* Ag3 F7 Zn2 [I4/mmm], under 16 GPa pressure: PBEsol median optical transition energy E_med 9.647 eV
* In2 Mg1 S4 [I422], under 4 GPa pressure: PBEsol median optical transition energy E_med 4.654 eV
* As1 P1 Sr2 Zn1 [Cmc2₁], under 4 GPa pressure: r²SCAN median optical transition energy E_med 3.984 eV
* wurtzite-stannite Cu₂ZnGeSe₄: r²SCAN median optical transition energy E_med 4.001 eV
* I2 Se1 Sr2 [P-3m1], fixed Sr₂TeI₂ cell: r²SCAN+D3(BJ) median optical transition energy E_med 6.953 eV
* Bi1 F2 O2 Y1 [P-4m2]: PBEsol median optical transition energy E_med 6.830 eV
* ordered Sn₀.₅Si₂.₅N₄ [Pm], +6.75% shear, axes [010] and [001]: G0W0+BSE median optical transition energy E_med 9.315 eV
* Ba2 Br1 K1 O6 [R-3]: revTPSS median optical transition energy E_med 9.306 eV